DFT results

CaFeO3 (P-1) was studied in r²SCAN+U, where its mean Bader basin volume (Ca) equals 12.6 Å³, its mean Bader basin volume (Fe) equals 7.1 Å³ and its mean Bader basin volume (O) equals 14.8 Å³.

C10H13ClN4O (Cc) was studied in r²SCAN+rVV10, where its mean Bader basin volume (C) equals 7.5 Å³, its mean Bader basin volume (H) equals 6.0 Å³, its mean Bader basin volume (O) equals 16.3 Å³, its mean Bader basin volume (N) equals 14.7 Å³ and its mean Bader basin volume (Cl) equals 29.5 Å³.

Within r2SCAN meta-GGA, the Ba-Ag-Zn compound BaAg9Zn3 (C2/m) is found to have a mean Bader basin volume (Ba) of 24.7 Å³, a mean Bader basin volume (Ag) of 19.5 Å³ and a mean Bader basin volume (Zn) of 14.6 Å³.

calcium bismuth oxide (Ca2Bi2O5) (P2_1/c) was studied in r2SCAN meta-GGA, where its mean Bader basin volume (Ca) equals 12.4 Å³, its mean Bader basin volume (Bi) equals 20.0 Å³ and its mean Bader basin volume (O) equals 15.4 Å³.

Within r2SCAN meta-GGA, Mg2Cu2Ga3 (C2/m) is found to have a mean Bader basin volume (Mg) of 6.7 Å³, a mean Bader basin volume (Cu) of 19.3 Å³ and a mean Bader basin volume (Ga) of 20.1 Å³.

Zr4TaIn3 (I4/mmm) was studied in r2SCAN meta-GGA, where its mean Bader basin volume (Zr) equals 17.6 Å³, its mean Bader basin volume (Ta) equals 25.3 Å³ and its mean Bader basin volume (In) equals 25.6 Å³.

Within r2SCAN meta-GGA, strontium palladium aluminum silicide (SrPdAlSi2) (I-4m2) is found to have a mean Bader basin volume (Sr) of 17.3 Å³, a mean Bader basin volume (Pd) of 21.5 Å³, a mean Bader basin volume (Al) of 8.0 Å³ and a mean Bader basin volume (Si) of 23.2 Å³.

Within r2SCAN meta-GGA, Sc4MgCu3 (Pmmm) is found to have a mean Bader basin volume (Sc) of 12.9 Å³, a mean Bader basin volume (Mg) of 9.4 Å³ and a mean Bader basin volume (Cu) of 26.7 Å³.

Within r2SCAN meta-GGA, nickel palladium germanide (NiPd3Ge4) (Pm) is found to have a mean Bader basin volume (Ni) of 12.4 Å³, a mean Bader basin volume (Pd) of 16.9 Å³ and a mean Bader basin volume (Ge) of 15.2 Å³.

lanthanum zinc phosphide (LaZn3P3) (P6_3/mmc) was studied in r2SCAN meta-GGA, where its mean Bader basin volume (La) equals 20.9 Å³, its mean Bader basin volume (Zn) equals 14.8 Å³ and its mean Bader basin volume (P) equals 26.0 Å³.

the La-Y-Ga compound LaYGa6 (P4/mmm) was studied in r2SCAN meta-GGA, where its mean Bader basin volume (La) equals 21.2 Å³, its mean Bader basin volume (Y) equals 15.6 Å³ and its mean Bader basin volume (Ga) equals 21.3 Å³.

GeTeCl (P-1) was studied in r²SCAN+rVV10, where its mean Bader basin volume (Ge) equals 21.6 Å³, its mean Bader basin volume (Te) equals 34.7 Å³ and its mean Bader basin volume (Cl) equals 29.2 Å³.

the Hf-Ga compound Hf2Ga5 (P4/mbm) was studied in r2SCAN meta-GGA, where its mean Bader basin volume (Hf) equals 15.1 Å³ and its mean Bader basin volume (Ga) equals 19.6 Å³.

Ba3Ge2B6O16 (P-1) was studied in r2SCAN meta-GGA, where its mean Bader basin volume (Ba) equals 23.4 Å³, its mean Bader basin volume (Ge) equals 7.7 Å³, its mean Bader basin volume (B) equals 1.3 Å³ and its mean Bader basin volume (O) equals 14.2 Å³.

Within r2SCAN meta-GGA, iron zinc germanide (Fe9ZnGe2) (I4/mmm) is found to have a mean Bader basin volume (Fe) of 11.5 Å³, a mean Bader basin volume (Zn) of 12.0 Å³ and a mean Bader basin volume (Ge) of 14.7 Å³.

rhodium tin telluride (Rh3SnTe5) (P2/m) was studied in r2SCAN meta-GGA, where its mean Bader basin volume (Rh) equals 18.8 Å³, its mean Bader basin volume (Sn) equals 22.4 Å³ and its mean Bader basin volume (Te) equals 26.8 Å³.